Calculated properties

* CoBe$_{3}$S$_{4}$ in I$\bar{4}$2m: r²SCAN bulk modulus 91 GPa